Simulation summary

| crystal | symmetry | functional | remark | energy of mixing from MgSe and MgS in the P63mc structure [meV/atom] |
|---|---|---|---|---|
| ordered MgSe0.75S0.25 | No. 186 | hybrid DFT (HSE06) | doubtful: it includes the strain energy of another functional's geometry | 3.467 |